DFT results

Q: What does r2SCAN meta-GGA give for BaTcF6 (space group R-3)?
A: The Curie temperature T$_C$ is 0.31 K, the T$_{MF}$ is 0.47 K, the Weiss constant θ is 0.47 K, the energy width of the spin-wave spectrum is 0.17 meV, the spin-wave stiffness is 0.23 meV Å² and the micromagnetic exchange stiffness is 0.00 pJ/m.

In experiments on LiV2O4 (spinel, Fd-3m), the Curie-Weiss temperature is -63 K (fit with constant chi0 term).
Task: estimate the r2SCAN meta-GGA result for rhombohedral LiV$_2$O$_4$ (space group R$\bar{3}$m, No. 166).
Answer: Curie temperature T$_C$ 280 K, T$_{MF}$ 633 K, Weiss constant θ 633 K and energy width of the spin-wave spectrum 317 meV

Measurements on RbCr4O8 (I4/m) find a Curie temperature of 295 K.
Task: estimate the r2SCAN meta-GGA result for hollandite RbCr$_4$O$_8$.
Answer: Curie temperature T$_C$ 547 K, T$_{MF}$ 847 K, Weiss constant θ 847 K and energy width of the spin-wave spectrum 299 meV

Task: estimate the r2SCAN meta-GGA result for tetragonal Sr$_2$ZnReO$_6$ (space group I4/m, No. 87).
Answer: Curie temperature T$_C$ 127 K, T$_{MF}$ 165 K, Weiss constant θ 165 K and energy width of the spin-wave spectrum 168 meV

Q: What does r²SCAN+U+rVV10 give for AgCu2Cl6 (space group P-1)?
A: The Curie temperature T$_C$ is 58 K, the T$_{MF}$ is 92 K, the Weiss constant θ is 92 K, the energy width of the spin-wave spectrum is 100 meV, the spin-wave stiffness is 91 meV Å² and the micromagnetic exchange stiffness is 0.55 pJ/m.

Task: estimate the r2SCAN meta-GGA result for monoclinic CrP$_2$O$_8$ (space group C2/c, No. 15).
Answer: Curie temperature T$_C$ 62 K, T$_{MF}$ 121 K, Weiss constant θ 121 K, energy width of the spin-wave spectrum 59 meV, spin-wave stiffness 66 meV Å² and micromagnetic exchange stiffness 0.37 pJ/m

Q: What does r2SCAN meta-GGA give for rhombohedral NaSr$_3$PtO$_6$ (space group R$\bar{3}$c, No. 167)?
A: The Curie temperature T$_C$ is 140 K, the T$_{MF}$ is 189 K, the Weiss constant θ is 189 K and the energy width of the spin-wave spectrum is 203 meV.

Q: What does r²SCAN+rVV10 give for Bi6MnTe10 (space group R-3m)?
A: The Curie temperature T$_C$ is 4.5 K, the T$_{MF}$ is 9.3 K, the Weiss constant θ is 9.3 K and the energy width of the spin-wave spectrum is 1.4 meV.

Task: estimate the r2SCAN meta-GGA result for Zr2MnAg (space group P4/mmm).
Answer: Curie temperature T$_C$ 1050 K, T$_{MF}$ 1500 K, Weiss constant θ 1500 K and energy width of the spin-wave spectrum 489 meV

Task: estimate the r²SCAN+U result for triclinic MgV$_2$O$_2$F$_6$ (space group P1, No. 1).
Answer: Curie temperature T$_C$ 23 K, T$_{MF}$ 177 K, Weiss constant θ 177 K and energy width of the spin-wave spectrum 178 meV

Task: estimate the r²SCAN+U+rVV10 result for KMnVBr6 (space group C2/c).
Answer: Curie temperature T$_C$ 8.3 K, T$_{MF}$ 24 K, Weiss constant θ 16 K and energy width of the spin-wave spectrum 8.9 meV

Q: What does r2SCAN meta-GGA give for monoclinic Hf$_2$Co$_3$Zn$_2$ (space group C2/m, No. 12)?
A: The Curie temperature T$_C$ is 388 K, the T$_{MF}$ is 605 K, the Weiss constant θ is 578 K and the energy width of the spin-wave spectrum is 593 meV.

In experiments on EuPd2 (Fd-3m), the Curie temperature is 80 K.
Task: estimate the r²SCAN+U result for cubic EuPd$_2$ (space group Fd$\bar{3}$m, No. 227).
Answer: Curie temperature T$_C$ 117 K, T$_{MF}$ 145 K, Weiss constant θ 145 K and energy width of the spin-wave spectrum 18 meV

Task: estimate the r2SCAN meta-GGA result for HfTaCo2 (space group Cmcm).
Answer: Curie temperature T$_C$ 440 K, T$_{MF}$ 523 K, Weiss constant θ 523 K and energy width of the spin-wave spectrum 272 meV

Task: estimate the r2SCAN meta-GGA result for Pd8Ag (space group I4/mmm).
Answer: Curie temperature T$_C$ 111 K and energy width of the spin-wave spectrum 466 meV

Task: estimate the r2SCAN meta-GGA result for ScNi4Ag (space group F-43m).
Answer: Curie temperature T$_C$ 161 K, T$_{MF}$ 219 K, Weiss constant θ 219 K and energy width of the spin-wave spectrum 534 meV

Task: estimate the r2SCAN meta-GGA result for monoclinic Cr(SO$_4$)$_2$ (space group C2/m, No. 12).
Answer: Curie temperature T$_C$ 117 K, T$_{MF}$ 342 K, Weiss constant θ 342 K and energy width of the spin-wave spectrum 177 meV

Task: estimate the r2SCAN meta-GGA result for tetragonal NbNi$_6$Zn (space group P4/mmm, No. 123).
Answer: Curie temperature T$_C$ 45 K, T$_{MF}$ 54 K, Weiss constant θ 54 K and energy width of the spin-wave spectrum 92 meV

Q: What does r2SCAN meta-GGA give for YNi4Au3O12 (space group Im-3)?
A: The Curie temperature T$_C$ is 466 K, the T$_{MF}$ is 659 K, the Weiss constant θ is 659 K and the energy width of the spin-wave spectrum is 735 meV.

Task: estimate the r2SCAN meta-GGA result for orthorhombic Sc$_2$Co$_2$Si (space group Immm, No. 71).
Answer: Curie temperature T$_C$ 327 K, T$_{MF}$ 644 K and Weiss constant θ 644 K

Q: What does r²SCAN+U+rVV10 give for monoclinic FeReBr$_7$ (space group Pc, No. 7)?
A: The Curie temperature T$_C$ is 80 K, the T$_{MF}$ is 182 K, the Weiss constant θ is -237 K, the energy width of the spin-wave spectrum is 33 meV, the spin-wave stiffness is 191 meV Å² and the micromagnetic exchange stiffness is 0.57 pJ/m.

Task: estimate the r²SCAN+U result for rhombohedral RbCrF$_6$ (space group R$\bar{3}$, No. 148).
Answer: Curie temperature T$_C$ 0.72 K, T$_{MF}$ 0.98 K, Weiss constant θ 0.98 K, energy width of the spin-wave spectrum 0.87 meV, spin-wave stiffness 2.1 meV Å² and micromagnetic exchange stiffness 0.01 pJ/m

Task: estimate the r2SCAN meta-GGA result for Ba2ZnPtO6 (space group Fm-3m).
Answer: Curie temperature T$_C$ 230 K, T$_{MF}$ 296 K, Weiss constant θ 296 K and energy width of the spin-wave spectrum 110 meV

Q: What does r2SCAN meta-GGA give for monoclinic RbV$_2$Br$_6$ (space group C2/m, No. 12)?
A: The Curie temperature T$_C$ is 69 K, the T$_{MF}$ is 159 K and the Weiss constant θ is 159 K.